DFT results

## Kr (P63/mmc)
vdW-DF3-opt1 results
total energy with respect to the face-centered cubic phase: -0.06 meV/atom